DFT results

Sc4Hf2Tc3Al3 (space group P-3m1), gap: HSE06 by Meep, on r2SCAN → mask's difference in best focus between two pitches 11.4 nm, contrast of the mask's dense lines 92.1 %
La6FeTl2 (space group P-62m), gap: HSE06 by Meep, on r2SCAN+rVV10 → mask's difference in best focus between two pitches 13.9 nm, contrast of the mask's dense lines 93.1 %